{"compound": "MgZr3", "space_group": "Pmmn", "method": "r2SCAN meta-GGA", "D(E) averaged from about 0.2 eV below to about 0.2 eV above EF [states/eV per atom]": 0.905}
{"compound": "Ti2Nb3CrN6", "space_group": "P3m1", "system": "on the lattice of Hf2Nb3CrN6", "method": "OFR2", "D(E) averaged from about 0.4 eV below to about 0.4 eV above EF [states/eV per atom]": 0.464, "spin polarization P close to the Fermi level [%]": 2.68, "largest local magnetic moment (spin contribution) [μ_B]": 2.535}